At the DFT-PBEsol level, MgGeSbAs in C2 shows a cell volume V (16 atoms) of 442.8 Å³. According to DFT-r2SCAN, CaPb2Te3 in Immm has a cell volume V (Z = 2) of 411.7 Å³. According to DFT-r2SCAN, HfWSi in Pnma has a cell volume V (Z = 4) of 197.3 Å³. At the DFT-PBEsol level, TiPtNiZn in I-4m2 shows a cell volume V (Z = 2) of 106.5 Å³. At the r²SCAN+rVV10 level, C6H12MgO14P2 in P-1 shows a cell volume V of 314.7 Å³, a number of formula units Z of 1 and a volume per atom of 8.990 Å³. At the DFT-r2SCAN level, La4RhAu in P4/mcc shows a cell volume V (12 atoms) of 355.7 Å³. At the DFT-PBEsol level, La2ZnAgGe2 in P-6m2 shows a cell volume V of 136.9 Å³ and a number of formula units Z of 1. At the DFT-r2SCAN level, Ti2PtAl3 in Cmmm shows a cell volume V (Z = 2) of 184.6 Å³. At the DFT-r2SCAN level, Ti8MnPd3In4 in P4/mmm shows a cell volume V (Z = 1) of 279.4 Å³ and a volume per atom of 17.46 Å³. According to DFT-PBEsol, In2GaN2As in Imm2 has a cell volume V (Z = 2) of 208.0 Å³. At the r²SCAN+rVV10 level, K2NiP2 in Cmcm shows a cell volume V of 476.4 Å³ and a number of formula units Z of 4. According to r²SCAN+rVV10, Fe5Ga3 in Cmmm has a cell volume V of 201.0 Å³ and a number of formula units Z of 2.